Simulation summary

Task: estimate the DFT (r2SCAN) result for MgRuB2 [Pnma].
Answer: ε″ (interband, 3 eV) 11 and ε″ (interband, 5 eV) 8.4

Q: What does DFT (r2SCAN) give for Ti2TaBi [P4/mmm]?
A: The ε″ (interband, 0.5 eV) is 15, the ε″ (interband, 0.75 eV) is 32, the ε″ (interband, 1 eV) is 41, the ε″ (interband, 1.25 eV) is 37, the ε″ (interband, 1.5 eV) is 27 and the ε″ (interband, 2 eV) is 22.

Q: What does DFT (r2SCAN) give for Y2NiIr2 [Immm]?
A: The ε″ (interband, 0.5 eV) is 64, the ε″ (interband, 0.75 eV) is 46, the ε″ (interband, 1 eV) is 32, the ε″ (interband, 1.25 eV) is 31, the ε″ (interband, 1.5 eV) is 26 and the ε″ (interband, 2 eV) is 20.

Task: estimate the DFT (r2SCAN) result for ordered In<sub>0.4</sub>Ga<sub>0.6</sub> [R-3m, rhombohedral].
Answer: ε″ (interband, 0.5 eV) 73, ε″ (interband, 0.75 eV) 62, ε″ (interband, 1 eV) 38, ε″ (interband, 1.25 eV) 41, ε″ (interband, 1.5 eV) 42 and ε″ (interband, 2 eV) 27

Task: estimate the DFT (r2SCAN) result for Mo<sub>2</sub>Pd<sub>3</sub>Pt [Pmm2, orthorhombic].
Answer: ε″ (interband, 3 eV) 32 and ε″ (interband, 5 eV) 6.8

Task: estimate the DFT (r2SCAN) result for TiMo<sub>2</sub>Ga [Ama2, orthorhombic].
Answer: ε″ (interband, 3 eV) 23 and ε″ (interband, 5 eV) 9.8

Task: estimate the DFT (r2SCAN) result for Zr<sub>5</sub>SnGe<sub>2</sub> [I4/mcm, tetragonal].
Answer: ε″ (interband, 0.5 eV) 77, ε″ (interband, 0.75 eV) 37, ε″ (interband, 1 eV) 24, ε″ (interband, 1.25 eV) 18, ε″ (interband, 1.5 eV) 16 and ε″ (interband, 2 eV) 16

Q: What does DFT (r2SCAN) give for Zr3Ga [Pm-3n]?
A: The ε″ (interband, 0.5 eV) is 113, the ε″ (interband, 0.75 eV) is 78, the ε″ (interband, 1 eV) is 45, the ε″ (interband, 1.25 eV) is 44, the ε″ (interband, 1.5 eV) is 31 and the ε″ (interband, 2 eV) is 23.

Task: estimate the DFT (r2SCAN) result for YZrCu [P4/nmm, tetragonal].
Answer: ε″ (interband, 0.5 eV) 62, ε″ (interband, 0.75 eV) 34, ε″ (interband, 1 eV) 26, ε″ (interband, 1.25 eV) 28, ε″ (interband, 1.5 eV) 28 and ε″ (interband, 2 eV) 20

Q: What does DFT (r2SCAN) give for Mg<sub>4</sub>Pd<sub>2</sub>InAl [P-6m2, hexagonal]?
A: The ε″ (interband, 0.5 eV) is 40, the ε″ (interband, 0.75 eV) is 17, the ε″ (interband, 1 eV) is 10, the ε″ (interband, 1.25 eV) is 9.7, the ε″ (interband, 1.5 eV) is 15 and the ε″ (interband, 2 eV) is 20.

Task: estimate the DFT (r2SCAN) result for CaLaMg2In2 [P-3m1].
Answer: ε″ (interband, 3 eV) 9.8 and ε″ (interband, 5 eV) 4.7

Q: What does DFT (r2SCAN) give for Ni<sub>3</sub>CuBe<sub>2</sub> [P4/mmm, tetragonal]?
A: The ε″ (interband, 3 eV) is 9.7 and the ε″ (interband, 5 eV) is 6.2.

Task: estimate the DFT (r2SCAN) result for B11 TiAg [P4/nmm, tetragonal].
Answer: ε″ (interband, 0.5 eV) 16, ε″ (interband, 0.75 eV) 22, ε″ (interband, 1 eV) 30, ε″ (interband, 1.25 eV) 36, ε″ (interband, 1.5 eV) 37 and ε″ (interband, 2 eV) 29

Q: What does DFT (r2SCAN) give for NiPdZnIn [F-43m, cubic]?
A: The ε″ (interband, 3 eV) is 8.2 and the ε″ (interband, 5 eV) is 11.

Task: estimate the DFT (r2SCAN) result for La<sub>3</sub>Ag<sub>2</sub>Al<sub>9</sub> [Immm, orthorhombic].
Answer: ε″ (interband, 0.5 eV) 62, ε″ (interband, 0.75 eV) 40, ε″ (interband, 1 eV) 39, ε″ (interband, 1.25 eV) 34, ε″ (interband, 1.5 eV) 31 and ε″ (interband, 2 eV) 28

Task: estimate the DFT (r2SCAN) result for CoIr<sub>5</sub>Ga<sub>4</sub> [P4/mmm, tetragonal].
Answer: ε″ (interband, 0.5 eV) 36, ε″ (interband, 0.75 eV) 28, ε″ (interband, 1 eV) 25, ε″ (interband, 1.25 eV) 27, ε″ (interband, 1.5 eV) 25 and ε″ (interband, 2 eV) 20

Task: estimate the r2SCAN+rVV10 result for Y6BiSb2As3 [C2/m].
Answer: ε″ (interband, 0.5 eV) 4.8, ε″ (interband, 0.75 eV) 3.4, ε″ (interband, 1 eV) 8.8, ε″ (interband, 1.25 eV) 14, ε″ (interband, 1.5 eV) 13 and ε″ (interband, 2 eV) 10

Task: estimate the DFT (r2SCAN) result for Sr<sub>2</sub>Ni<sub>3</sub>PdSb<sub>4</sub> [P-4m2, tetragonal].
Answer: ε″ (interband, 3 eV) 8.1 and ε″ (interband, 5 eV) 7.7

Task: estimate the DFT (r2SCAN) result for SrCa<sub>2</sub>Mg<sub>2</sub>In<sub>2</sub> [R-3m, rhombohedral].
Answer: ε″ (interband, 0.5 eV) 16, ε″ (interband, 0.75 eV) 18, ε″ (interband, 1 eV) 23, ε″ (interband, 1.25 eV) 24, ε″ (interband, 1.5 eV) 33 and ε″ (interband, 2 eV) 18

Task: estimate the DFT (r2SCAN) result for Sc<sub>4</sub>NiCu<sub>2</sub>Al [R-3m, rhombohedral].
Answer: ε″ (interband, 0.5 eV) 56, ε″ (interband, 0.75 eV) 33, ε″ (interband, 1 eV) 21, ε″ (interband, 1.25 eV) 13, ε″ (interband, 1.5 eV) 11 and ε″ (interband, 2 eV) 11

Q: What does DFT (r2SCAN) give for Y<sub>2</sub>Ag<sub>3</sub> [Fdd2, orthorhombic]?
A: The ε″ (interband, 3 eV) is 4.2 and the ε″ (interband, 5 eV) is 5.6.

Task: estimate the DFT (r2SCAN) result for PdPtGa [Pnma, orthorhombic].
Answer: ε″ (interband, 0.5 eV) 37, ε″ (interband, 0.75 eV) 43, ε″ (interband, 1 eV) 35, ε″ (interband, 1.25 eV) 32, ε″ (interband, 1.5 eV) 30 and ε″ (interband, 2 eV) 22

Q: What does r2SCAN+rVV10 give for SrZr<sub>4</sub>Se<sub>8</sub> [R-3m, rhombohedral]?
A: The ε″ (interband, 0.5 eV) is 2.8, the ε″ (interband, 0.75 eV) is 0.46, the ε″ (interband, 1 eV) is 0.13, the ε″ (interband, 1.25 eV) is 0.06, the ε″ (interband, 1.5 eV) is 0.10 and the ε″ (interband, 2 eV) is 5.6.

Task: estimate the DFT (r2SCAN) result for ThCr2Si2-type NdCo2Si2.
Answer: ε″ (interband, 0.5 eV) 47, ε″ (interband, 0.75 eV) 35, ε″ (interband, 1 eV) 25, ε″ (interband, 1.25 eV) 17, ε″ (interband, 1.5 eV) 15 and ε″ (interband, 2 eV) 12

Task: estimate the DFT (r2SCAN) result for CaAu<sub>4</sub>Zn [Cmcm, orthorhombic].
Answer: ε″ (interband, 3 eV) 5.3 and ε″ (interband, 5 eV) 4.8

Task: estimate the DFT (r2SCAN) result for Sr2MgAg2 [P4/mbm].
Answer: ε″ (interband, 0.5 eV) 58, ε″ (interband, 0.75 eV) 38, ε″ (interband, 1 eV) 36, ε″ (interband, 1.25 eV) 23, ε″ (interband, 1.5 eV) 16 and ε″ (interband, 2 eV) 6.4

Task: estimate the DFT (r2SCAN) result for Zr<sub>4</sub>CoPd [P4/mcc, tetragonal].
Answer: ε″ (interband, 3 eV) 16 and ε″ (interband, 5 eV) 9.1

Task: estimate the DFT (r2SCAN) result for SrPd<sub>4</sub>Sn<sub>4</sub> [I4/m, tetragonal].
Answer: ε″ (interband, 3 eV) 10 and ε″ (interband, 5 eV) 6.4

Q: What does DFT (r2SCAN) give for Pd8Cu2Bi [C2/m]?
A: The ε″ (interband, 3 eV) is 11 and the ε″ (interband, 5 eV) is 5.9.

Task: estimate the DFT (r2SCAN) result for CaAg<sub>7</sub>Zn<sub>5</sub> [Imm2, orthorhombic].
Answer: ε″ (interband, 0.5 eV) 113, ε″ (interband, 0.75 eV) 61, ε″ (interband, 1 eV) 38, ε″ (interband, 1.25 eV) 35, ε″ (interband, 1.5 eV) 24 and ε″ (interband, 2 eV) 11

Task: estimate the DFT (r2SCAN) result for MgTiPd<sub>2</sub>Cu<sub>2</sub>Al<sub>2</sub> [P-4m2, tetragonal].
Answer: ε″ (interband, 0.5 eV) 70, ε″ (interband, 0.75 eV) 38, ε″ (interband, 1 eV) 19, ε″ (interband, 1.25 eV) 21, ε″ (interband, 1.5 eV) 23 and ε″ (interband, 2 eV) 17

Task: estimate the DFT (r2SCAN) result for Y3Ru3Ge2Si [P-62m].
Answer: ε″ (interband, 3 eV) 13 and ε″ (interband, 5 eV) 8.9